Computed values

According to r²SCAN+rVV10, calcium selenite (CaSeO3) (space group No. 14) has an elastic constant (C44) of 22.1 GPa, an elastic constant (C55) of 8.5 GPa, an elastic constant (C66) of 10.1 GPa, an elastic constant (C15) of -1.3 GPa, an elastic constant (C25) of -2.5 GPa and an elastic constant (C35) of -0.4 GPa.
At the r²SCAN+U+rVV10 shifted to the HSE06 gap level, KCaCoCl5 (space group C2/c) shows a refractive index at 589 nm (nearly perpendicular to the bc plane) of 1.65, a refractive index at 589 nm (along b) of 1.66 and a refractive index at 589 nm (at 8° from c) of 1.67.
At the r²SCAN + spin-orbit coupling level, electrons in the conduction band of BiSbTe3 (space group No. 10) (remark: The undoped crystal's own electrons and holes change the coefficient by 10 μV/K or more up to 10¹⁹ per cm³ at 300 K, up to 10¹⁹ at 600 K and up to 10²⁰ at 900 K, and the second set's often at heavier doping and lower temperature too. Those values, of which some even have their sign reversed, hang on the gap, and on giving electrons and holes the same relaxation time. r2SCAN usually makes a gap too narrow. HSE06 gives these bands a gap of 0.12 eV) shows a highest power factor over relaxation time (300 K) of 6.4 ×10¹⁰ W/(m K² s).
According to r²SCAN+rVV10, tetragonal KN3(001)/hexagonal MoTe2(0001), coincidence cell 2 has a work of separation of 0.182 J/m², a shortest distance across of 3.27 Å and an interface dipole of -0.161 eV.
According to r2SCAN meta-GGA, Mn2Pd3Sb (space group P-3m1) has a plasma frequency of 4.35 eV, a rms Fermi velocity of 5.73 ×10⁵ m/s, a resistivity times mean free path of 15.5 ×10⁻¹⁶ Ω m², a lowest plasma frequency of 3.71 eV, a highest plasma frequency of 4.63 eV and a resistivity times mean free path along best axis of 13.6 ×10⁻¹⁶ Ω m².
According to r2SCAN meta-GGA, Na4CdGe2Se6 (space group C2) has a band centre from the valence band top (filled shells, Se 4p) of -1.60 eV.
At the r²SCAN+U+rVV10 level, MnMgKCl6 (space group No. 15) (at 300 K) shows a frequency below which heat is carried in 100 nm grains (50%) of 39 cm-1 and a frequency below which heat is carried in 100 nm grains (90%) of 137 cm-1.
According to PET-OMAD-S (machine-learned potential), CuAlSTe (space group I212121) has a bulk modulus of 68 GPa.
According to SevenNet-l3i5 (machine-learned potential), TiZn2GeO6 (space group No. 146) has an energy of formation of -1.9 eV/atom.
At the r²SCAN with HSE06 band edges level, Mg on Li's site in Li3DySb2 (space group P-3m1) (site 2d at 1/3 2/3 0.15, in the growth that favours it most) shows a formation energy with Fermi level at valence band top (charge +1) of 0.31 eV and a formation energy with Fermi level at valence band top (charge 0) of 0.42 eV.
According to r²SCAN+rVV10, CrPt2Se6 (space group No. 12) (remark: without LO-TO splitting) has a top optical phonon of 253 cm-1.
According to r²SCAN+rVV10 with HSE06 band edges, zinc-blende BN(100) on cubic Si(100) has a valence offset (film less substrate) of -3.19 eV and a conduction offset (film less substrate) of 1.49 eV.